{"compound": "TaTi2N3", "space_group": "R32", "method": "PBEsol+DMFT", "electronic specific heat coefficient [mJ/(mol K²)]": 12.636}